First-principles data

Formula; Space group; Theory; Remark; Result
CoCu3Pd2Sn2; Pmmm; r2SCAN; -; "unit cell volume 115.0 Å³; number of formula units Z 1; volume per atom 14.38 Å³"
CFO3RbSr; P-6m2; r2SCAN+D3(BJ); -; "unit cell volume 114.8 Å³; number of formula units Z 1; volume per atom 16.40 Å³"
BaOPbS; R3m; PBE; -; "cell volume V (hexagonal axes) 300.7 Å³; number of atoms in the cell 12"
Al6Ba16CuS40Sb8Ta; Cm; HSEsol; -; "volume of the unit cell 3845 Å³; number of atoms in the cell 144"
CeK2O15Ta5; P4/mbm; r2SCAN+U; -; "volume of the unit cell 621.0 Å³; number of atoms in the cell 46"
Ge2Pd3; P-6m2; PET-OMat-S (machine-learned potential); -; unit cell volume (5 atoms) 84.73 Å³
C4NbTa3; C2/m; r2SCAN; -; "unit cell volume 178.8 Å³; number of formula units Z 2; volume per atom 11.18 Å³"
H3Li2Pd; Cmcm; r2SCAN; -; unit cell volume (24 atoms) 193.0 Å³
GaAlO3; Cm; MACE-MPA-0+D3(BJ) (machine-learned potential); -; "volume of the conventional unit cell 201.9 Å³; number of atoms in the cell 20"
HfN2Ti; P4/mmm; r2SCAN; -; "volume of the conventional unit cell 42.55 Å³; number of formula units Z 1; volume per atom 10.64 Å³"
Bi3Li; Pmmm; r2SCAN; -; "cell volume 117.6 Å³; number of formula units Z 1; volume per atom 29.40 Å³"
NbNiB; P-62m; r2SCAN; -; "unit cell volume (9 atoms) 98.94 Å³; volume per atom 10.99 Å³"
ClS3Tl; R3m; TM; -; "cell volume (hexagonal axes, 15 atoms) 419.9 Å³; volume per atom 28.00 Å³"
F3TlYb; Pm-3m; r2SCAN; -; unit cell volume (Z = 1) 82.49 Å³
InO2Tl; P6_3/mmc; r2SCAN; -; "conventional cell volume (8 atoms) 123.4 Å³; volume per atom 15.42 Å³"
AlCd2Cu5; I4/mmm; r2SCAN; -; "volume of the unit cell (Z = 2) 222.2 Å³; volume per atom 13.89 Å³"
CIn2Pb5Zr2; P-3m1; r2SCAN; -; "conventional cell volume 251.4 Å³; number of formula units Z 1; volume per atom 25.14 Å³"
C2GePb2Si; P3m1; PBEsol; -; "volume of the unit cell 111.5 Å³; number of atoms in the cell 6; volume per atom 18.59 Å³"
La2Mn4Sn4Y; Immm; r2SCAN; not the ground state; "unit cell volume 531.5 Å³; number of atoms in the cell 22"
cubic perovskite BaO3Zr; -; PBE; -; "unit-cell volume 75.43 Å³; number of atoms in the cell 5"
CHf2N2Zr; Fmmm; PET-OMat-S (machine-learned potential); -; "volume of the unit cell 291.2 Å³; number of formula units Z 4"
Al5Ni2Ru3; P2/m; PBEsol; -; unit cell volume (Z = 1) 126.5 Å³
CrMo3O12; Pm; rev-vdW-DF2; -; unit cell volume (Z = 1) 200.1 Å³
alpha-BW; -; r2SCAN; -; volume of the unit cell (Z = 8) 165.3 Å³
Cl2Cs2F2Pb; I4/mmm; r2SCAN+rVV10; -; "unit cell volume 404.9 Å³; number of atoms in the cell 14"
Ca3Cu2Sr; P4mm; OFR2; -; unit cell volume (6 atoms) 174.5 Å³
I7ScTe; P-1; r2SCAN+rVV10; -; "unit cell volume 723.2 Å³; number of formula units Z 2"
Ge5Si7; P3m1; GFN1-xTB (tight binding); -; "volume of the unit cell 274.8 Å³; number of atoms in the cell 12"
Co4MoTi5; P4/mmm; r2SCAN; -; unit cell volume (10 atoms) 134.7 Å³
O3SrTe; P2_1/c; r2SCAN; -; "unit cell volume (Z = 4) 343.5 Å³; volume per atom 17.17 Å³"
Cs2Zr(BO3)2; R-3m; r2SCAN+rVV10; -; "volume of the conventional unit cell (hexagonal axes) 505.9 Å³; number of formula units Z 3"
Ag2In2Se6Si; Cc; r2SCAN+rVV10; -; "unit-cell volume 1128 Å³; number of formula units Z 4; volume per atom 25.64 Å³"